DFT results

Crystal, Space group, Method, Result
CdS, Pmmn, r²SCAN+rVV10, average on-site IFC (Cd) 97 N/m; average on-site IFC (S) 121 N/m
CeBr3, P63/m, r²SCAN+U, average on-site IFC (Ce) 93 N/m; average on-site IFC (Br) 60 N/m
GaNbO4, C2/m, DFT (r2SCAN), average on-site IFC (Ga) 267 N/m; average on-site IFC (Nb) 597 N/m; average on-site IFC (O) 246 N/m
Li3CeSb2, P-3m1, DFT (r2SCAN), average on-site IFC (Li) 37 N/m; average on-site IFC (Ce) 88 N/m; average on-site IFC (Sb) 83 N/m